Hf$_{3}$GeO$_{8}$ (No. 12) by DFT-r2SCAN (remark: doubtful: two programs disagree under PBEsol) → ΔH$_{f}$ -3.22 eV/atom
CsCl-type RuSi (Pm-3m), holes by r2SCAN + spin-orbit coupling (remark: The undoped crystal's own electrons and holes change the coefficient by 10 μV/K or more up to 10²⁰ per cm³ at 300 K, up to 10²¹ at 600 K and up to 10²¹ at 900 K, and the second set's often at heavier doping and lower temperature too. Those values, of which some even have their sign reversed, hang on the overlap, and on giving electrons and holes the same relaxation time. HSE06 gives these bands no gap) → Seebeck coefficient α for a doping density of 1e+18/cm³ at 300 K -10 uV/K, Seebeck coefficient α for a doping density of 1e+19/cm³ at 300 K -10 uV/K, Seebeck coefficient α for a doping density of 1e+20/cm³ at 300 K -10 uV/K, Seebeck coefficient α for a doping density of 1e+21/cm³ at 300 K 4 uV/K
ordered Sr$_{0.2}$Ca$_{0.8}$Te (No. 139), CB electrons by HSE06 + spin-orbit coupling → Seebeck coefficient α for a doping density of 1e+18/cm³ at 900 K -616 uV/K, Seebeck coefficient α for a doping density of 1e+19/cm³ at 900 K -418 uV/K, Seebeck coefficient α for a doping density of 1e+20/cm³ at 900 K -226 uV/K, Seebeck coefficient α for a doping density of 1e+21/cm³ at 900 K -76 uV/K
C11H10N4 (P-1) by DFT-HSE06 → calculated bandgap 3.75 eV
Ti$_{5}$Ga$_{3}$Al (No. 193) by DFT-r2SCAN → mean Bader charge on titanium atoms 0.97 e, mean Bader charge on gallium atoms -1.45 e, mean Bader charge on aluminum atoms -0.50 e
Fe$_{2}$CoGa (No. 216) by DFT-r2SCAN → cohesive energy (E$_{c}$) 4.34 eV/atom
Zn2GeSiP4 (I-4), Fe on Zn's site, site 2c at 0 0.5 0.25 by r2SCAN with HSE06 band edges → number of unpaired electrons in the +1 charge state 5, number of unpaired electrons in the 0 charge state 4, number of unpaired electrons in the -1 charge state 3
Sr$_{4}$RhI$_{3}$ (No. 13) by r2SCAN+rVV10 → partial DOS of Sr 4d states at E$_{F}$ per eV and Sr atom 0.44, partial DOS of Rh 4d states at E$_{F}$ per eV and Rh atom 0.057, partial DOS of I 5p states at E$_{F}$ per eV and I atom 0.051
YPd$_{7}$As$_{2}$(103) surface (No. 139) by DFT-r2SCAN → WF 4.31 eV
Sc$_{2}$Cu$_{2}$In (No. 127) by DFT-r2SCAN → calculated density 6.16 g/cm³, energy above the convex hull of competing phases -36 meV per atom, cohesive energy per atom 4.06 eV/atom, D(E$_{F}$) 0.62 per eV per atom
Zr$_{2}$RhAu$_{6}$(001) surface (No. 12), 6.2 Å thick film by PET-OMat-S (machine-learned potential) → γ$_{surf}$ 1.41 J/m2
P21 HfZrO4(001) [ferroelectric hafnia (100)] on R-3m CdCN2(01-12), fit 2 by r2SCAN+rVV10 with HSE06 band edges → valence band offset of HfZrO$_{4}$ with respect to CdCN$_{2}$ -2.55 eV, conduction band offset of HfZrO$_{4}$ with respect to CdCN$_{2}$ -0.431 eV
Sr$_{3}$Ag$_{9}$Zn$_{2}$ (No. 71) by DFT-r2SCAN → free-carrier plasma energy without interband screening 4.36 eV, minimum Drude plasma frequency over polarization directions 3.85 eV, ħω of the lowest plasmon 7.78 eV, plasmonic figure of merit −ε′/ε″ at 633 nm 1.3, solar absorptance at zero transmittance 24 %, luminous transmittance T$_{lum}$ for a 10 nm thin film 37 %
SrPtGa$_{3}$(100) surface (No. 107), 13.1 Å thick film by DFT-HSE06 (remark: doubtful) → DOS within ~0.2 eV of E$_{F}$ 0.350 states/eV per atom
BaYCuSe$_{3}$ (No. 63), hydrogen interstitial defect, defect formation energy minimized over growth conditions by r2SCAN+rVV10 with HSE06 band edges (remark: further charges may be stable) → formation energy (E$_{F}$ = E$_{g}$/2) 1.89 eV
NaAl$_{5}$Ti$_{2}$O$_{12}$ (No. 55) by DFT-r2SCAN → bulk modulus B 174 GPa
MnTiO4 (Cccm) by r2SCAN+U shifted to the HSE06 gap → index of refraction for a-polarized light (589 nm) 2.41, index of refraction along b at a wavelength of 589 nm 2.47, refractive index along the c axis at 589 nm 2.60
Ga$_{7}$N$_{2}$P$_{2}$As$_{3}$ (No. 8) by r2SCAN+rVV10 → average volume per atom 18.1 Å^3/atom
melt-quenched amorphous SiLaTiON (24.6 at.% Si, 12.5 at.% La, 1.9 at.% Ti, 39.7 at.% O and 21.4 at.% N) by DFT-r2SCAN (remark: a learned potential made the glass) → formation energy E$_{f}$ -2.505 eV/atom
HfZrMoRh (No. 99) by DFT-r2SCAN → rhodium 4d occupation number per atom 8.3, centre of gravity of the occupied Rh 4d states with respect to the Fermi energy -2.89 eV
La$_{2}$CuGa$_{3}$ (No. 69) by DFT-r2SCAN → interband part of Im ε(ω) at a photon energy of 0.5 eV 73, interband part of Im ε(ω) at a photon energy of 0.75 eV 34, interband part of Im ε(ω) at a photon energy of 1 eV 24, interband part of Im ε(ω) at a photon energy of 1.25 eV 21, interband part of Im ε(ω) at a photon energy of 1.5 eV 13, interband part of Im ε(ω) at a photon energy of 2 eV 14
L21 Co$_{2}$NbSn by DFT-r2SCAN → logarithmic volume derivative of the magnetic moment 0.30, B 187 GPa
Ag2InGaGeO6 (C2) by DFT-r2SCAN → median photon energy of the optical transitions 7.833 eV
CsAlPH (P63mc) by r2SCAN shifted to the HSE06 gap → optical absorption edge at 1 μm⁻¹ (direct transitions only) 3.01 eV, calculated onset–gap separation (E$_{onset}$ − E$_{gap}$) 0.45 eV, optical absorption edge at 10 μm⁻¹ (direct transitions only) 3.74 eV, absorption coefficient at 589 nm from direct transitions 0.00 per μm, ideal PCE at 0.5 μm absorber thickness (direct transitions only) 3.8 %
monolayer PtTeS stacked on monolayer MoTe$_{2}$ by HSE06 with r2SCAN's spin-orbit shift (remark: unreliable, as it has next to no gap) → calculated E$_{g}$(MoTe$_{2}$) 1.37 eV, calculated E$_{g}$(PtTeS) 1.23 eV
AuS2Cl (C2221), +0.5% uniaxial strain along [100] by DD-r2SCANH → calculated smallest valence-to-conduction band gap at the same k-point 2.049 eV, median photon energy of the optical transitions 3.561 eV
RhCo3Ni2Al6 (C2/m) by DFT-r2SCAN → magnetization M 0.21 Bohr magnetons per atom
YbSbI6 (C2) by r2SCAN+rVV10 → density of states at the Fermi energy 0.88 per eV per atom
SrMgF$_{4}$ (No. 4) by BEEF-vdW → ΔH$_{f}$ -3.88 eV/atom
CdInPS (No. 160), tin replacing indium, defect formation energy minimized over growth conditions by r2SCAN+rVV10 with HSE06 band edges → formation energy (E$_{F}$ = E$_{g}$/2) -0.14 eV
L10 NiPd (No. 123) by DFT-PBEsol (remark: doubtful) → magnetization M 0.51 Bohr magnetons per atom
TiTaC (No. 156) by DFT-r2SCAN → electric field gradient V$_{zz}$ at Ti -0.95 ×10²¹ V/m², titanium electric field gradient (EFG) asymmetry parameter 0.00, magnitude of the Ti quadrupole coupling constant 5.70 MHz, highest ν$_{NQR}$(Ti) 1.22 MHz, electric field gradient V$_{zz}$ at Ta 3.60 ×10²¹ V/m², tantalum electric field gradient (EFG) asymmetry parameter 0.00